Compound & Space group & Functional & Photon energy hν at the 1 per micron onset of direct absorption [eV] & Computed absorption onset energy minus bandgap [eV] & Photon energy hν at the 10 per micron onset of direct absorption [eV] & 589 nm absorption coefficient due to k-conserving transitions [per μm] & η$_{max}$ of an ideal 0.5 μm thick solar cell (direct transitions only) [%] \\
\hline
C$_{11}$H$_{13}$N$_5$O$_6$ & P$\bar{1}$, No. 2 & r²SCAN+rVV10 shifted to the HSE06 gap & 3.18 & 0.02 & 4.20 & 0.00 & 2.4 \\
CuMoO4 & P-1 & r²SCAN shifted to the HSE06 gap & 3.55 & 0.12 & 3.61 & 0.00 & 1.0 \\
KScGeBr$_6$ & P$\bar{3}$1c, No. 163 & r²SCAN+rVV10 shifted to the HSE06 gap & 3.83 & 0.00 & 3.83 & 0.00 & 0.2 \\
(NH$_4$)$_2$C$_8$O$_4$F$_4$ & C2/m, No. 12 & r²SCAN+rVV10 shifted to the HSE06 gap & 4.47 & 0.19 & 4.49 & 0.00 & 0.0 \\